Simulation summary

PET-OMat-S+D3(BJ) (machine-learned potential) gives tetragonal Ag2HgSiTe4 (I-42m) a lowest zone-center optical phonon frequency (negative if imaginary) of 17.20 cm^-1, an average κ_L at 300 K of 0.462 W/m·K, a κ_L (⊥ c, 300 K) of 0.463 W/m·K, a κ_L along the c axis at 300 K of 0.460 W/m·K and an average lattice thermal conductivity of the isotopically pure crystal at 300 K of 0.463 W/m·K.

PET-OMat-S (machine-learned potential) predicts that orthorhombic Bi2MgSr2 (Cmc2_1) has a lowest zone-center optical phonon frequency (negative if imaginary) of 44.61 cm^-1.